Calculations on RbErSeS (space group R3m) with r2SCAN+rVV10 yield a distance to the next valence band of 0.00 eV.
With r2SCAN+rVV10, we obtain for C17H19IrOS (space group P-1) a distance to the next valence band of 0.29 eV.
Calculations on FrGaS2O8 (space group P-3) with DFT-r2SCAN yield a distance to the next valence band of 0.00 eV.
With DFT-r2SCAN, we obtain for SrIn2Si2O8 (space group P21/c) a distance to the next valence band of 0.00 eV.